We ran r²SCAN on Sc6AuSb2 in P-62m and found that its electric field gradient asymmetry η at the antimony nucleus is 0.00.